DFT results

crystal; symmetry; method; net magnetic moment per f.u. [μ_B]
L12 FeNi3; Pm-3m; HSEsol; 6.03